{"compound": "Zn2VO4", "space_group": "P4122", "method": "r2SCAN+U", "energy above hull [meV/atom]": 19, "density [g/cm³]": 5.52, "experimental value": "Zn2VO4 (Fd-3m): density = 5200 kg/m³"}
{"compound": "Ba₂Ag₂SeSF₂", "space_group": "P4mm", "method": "r²SCAN", "energy above hull [meV/atom]": 2, "cohesive energy [eV/atom]": 4.41, "density [g/cm³]": 6.09}
{"compound": "C₁₁H₉F₃N₄O₇S", "space_group": "P1̄", "method": "r2SCAN+rVV10", "energy above hull [meV/atom]": 438, "cohesive energy [eV/atom]": 4.72, "density [g/cm³]": 1.85}
{"compound": "Ba₂NdAlO₅", "space_group": "P2₁", "method": "r²SCAN", "remark": "4f levels left out", "energy above hull [meV/atom]": 14, "density [g/cm³]": 5.78}
{"compound": "C₃₂H₁₆Cl₂GeN₈", "space_group": "P1̄", "method": "r2SCAN+rVV10", "energy above hull [meV/atom]": 218, "cohesive energy [eV/atom]": 5.58, "density [g/cm³]": 1.75}
{"compound": "Tl₃PaI₂Cl₆", "space_group": "C2/m", "method": "r2SCAN+rVV10", "energy above hull [meV/atom]": 57, "cohesive energy [eV/atom]": 3.55, "density [g/cm³]": 5.07, "formation energy with spin-orbit coupling [eV/atom]": -1.453}
{"compound": "BiGaSe₃", "space_group": "Ama2", "method": "r2SCAN+rVV10", "energy above hull [meV/atom]": 35, "cohesive energy [eV/atom]": 3.27, "density [g/cm³]": 5.92, "formation energy with spin-orbit coupling [eV/atom]": -0.474}
{"compound": "NaMo₆Cl₁₃", "space_group": "P1̄", "method": "r2SCAN+U+rVV10", "energy above hull [meV/atom]": 287, "density [g/cm³]": 3.70}
{"compound": "Cs₂MnI₂Br₄", "space_group": "I4/mmm", "method": "r2SCAN+U+rVV10", "energy above hull [meV/atom]": 109, "density [g/cm³]": 4.67, "formation energy with spin-orbit coupling [eV/atom]": -1.275}
{"compound": "chalcopyrite beryllium silicon nitride", "space_group": "I4̄2d", "method": "r²SCAN", "energy above hull [meV/atom]": 0.0, "cohesive energy [eV/atom]": 5.91, "density [g/cm³]": 3.25, "experimental value": "BeSiN2 (wurtzite, P63mc): density = 3.24 g/cm³ (calculated from lattice parameters, X-ray)"}
{"compound": "Ba₁₀N₅Cl₄F", "space_group": "R3̄m", "method": "r2SCAN+rVV10", "energy above hull [meV/atom]": 1, "cohesive energy [eV/atom]": 4.35, "density [g/cm³]": 5.07}
{"compound": "CsUO3Cl", "space_group": "P21/m", "method": "r²SCAN", "energy above hull [meV/atom]": 0.0, "cohesive energy [eV/atom]": 5.60, "density [g/cm³]": 5.43, "formation energy with spin-orbit coupling [eV/atom]": -2.956}
{"compound": "GaAlCr2O6", "space_group": "R3", "method": "r2SCAN+U", "energy above hull [meV/atom]": 20, "density [g/cm³]": 5.22}
{"compound": "CuSeF₆", "space_group": "P1̄", "method": "r²SCAN", "energy above hull [meV/atom]": 142, "cohesive energy [eV/atom]": 3.13, "density [g/cm³]": 4.12}
{"compound": "MgNb₂Co₃Sb₃", "space_group": "Cc", "method": "r²SCAN", "energy above hull [meV/atom]": 0.0, "cohesive energy [eV/atom]": 4.45, "density [g/cm³]": 7.95, "formation energy with spin-orbit coupling [eV/atom]": -0.404}
{"compound": "Ag₃ScF₆", "space_group": "P6₃22", "method": "r²SCAN", "energy above hull [meV/atom]": 45, "cohesive energy [eV/atom]": 4.15, "density [g/cm³]": 5.25}
{"compound": "MnSn₅Se₆", "space_group": "C2/m", "method": "r2SCAN+rVV10", "energy above hull [meV/atom]": 61, "cohesive energy [eV/atom]": 3.58, "density [g/cm³]": 6.01, "formation energy with spin-orbit coupling [eV/atom]": -0.483}
{"compound": "C₁₂H₁₂BN₈O₄PbRe", "space_group": "P1̄", "method": "r2SCAN+rVV10", "energy above hull [meV/atom]": 177, "cohesive energy [eV/atom]": 5.14, "density [g/cm³]": 2.88, "formation energy with spin-orbit coupling [eV/atom]": -0.321}
{"compound": "Zn₂Ti₃O₈", "space_group": "C2/m", "method": "r²SCAN", "energy above hull [meV/atom]": 47, "cohesive energy [eV/atom]": 5.83, "density [g/cm³]": 4.63, "experimental value": "ZnTi1.5O4 (alloy, spinel, Fd-3m): density = 4.52 g/cm³ (X-ray density)"}
{"compound": "RbCuPS₄", "space_group": "I4/mcm", "method": "r2SCAN+rVV10", "energy above hull [meV/atom]": 30, "cohesive energy [eV/atom]": 3.62, "density [g/cm³]": 2.59}
{"compound": "C₁₆H₁₆O₁₄U", "space_group": "P1̄", "method": "r2SCAN+rVV10", "energy above hull [meV/atom]": 121, "cohesive energy [eV/atom]": 5.24, "density [g/cm³]": 2.56, "formation energy with spin-orbit coupling [eV/atom]": -0.843}
{"compound": "Li₅S₂Cl", "space_group": "P2₁/c", "method": "r²SCAN", "energy above hull [meV/atom]": 43, "cohesive energy [eV/atom]": 3.49, "density [g/cm³]": 1.70}
{"compound": "SrCuNpO₅", "space_group": "P1̄", "method": "r²SCAN", "energy above hull [meV/atom]": 98, "cohesive energy [eV/atom]": 5.58, "density [g/cm³]": 6.50, "formation energy with spin-orbit coupling [eV/atom]": -2.586}
{"compound": "ZnSb₂O(PO₄)₂", "space_group": "P2₁2₁2₁", "method": "r²SCAN", "energy above hull [meV/atom]": 43, "cohesive energy [eV/atom]": 4.72, "density [g/cm³]": 4.15, "formation energy with spin-orbit coupling [eV/atom]": -1.936}
{"compound": "Al₃Pu(BO₃)₄", "space_group": "C2", "method": "r²SCAN", "energy above hull [meV/atom]": 0.0, "cohesive energy [eV/atom]": 6.66, "density [g/cm³]": 5.05, "formation energy with spin-orbit coupling [eV/atom]": -3.010}
{"compound": "Fr₂AuOH", "space_group": "P2₁/m", "method": "r2SCAN+rVV10", "energy above hull [meV/atom]": 35, "density [g/cm³]": 7.31, "formation energy with spin-orbit coupling [eV/atom]": -0.905}
{"compound": "Ba₂AlF₇", "space_group": "C2/c", "method": "r²SCAN", "energy above hull [meV/atom]": 78, "cohesive energy [eV/atom]": 5.42, "density [g/cm³]": 4.52}
{"compound": "K₂UTcO₆", "space_group": "Fm3̄m", "method": "r²SCAN", "energy above hull [meV/atom]": 0.0, "cohesive energy [eV/atom]": 5.57, "density [g/cm³]": 6.16, "formation energy with spin-orbit coupling [eV/atom]": -2.546}
{"compound": "Zn₂CoTa₂O₈", "space_group": "C2/c", "method": "r2SCAN+U", "energy above hull [meV/atom]": 12, "density [g/cm³]": 7.73, "formation energy with spin-orbit coupling [eV/atom]": -2.460}
{"compound": "Rb2PaI5Cl", "space_group": "I4mm", "method": "r2SCAN+rVV10", "energy above hull [meV/atom]": 29, "cohesive energy [eV/atom]": 3.48, "density [g/cm³]": 4.56, "formation energy with spin-orbit coupling [eV/atom]": -1.567}
{"compound": "cupric chromite (CuCr₂O₄)", "space_group": "I4₁/amd", "method": "r2SCAN+U", "energy above hull [meV/atom]": 15, "density [g/cm³]": 5.40, "experimental value": "density = 5.4 g/cm³ (tetragonal, 298 K)"}
{"compound": "Fr₂Cu₂F₇", "space_group": "C2/m", "method": "r²SCAN", "energy above hull [meV/atom]": 74, "density [g/cm³]": 5.91, "formation energy with spin-orbit coupling [eV/atom]": -2.195}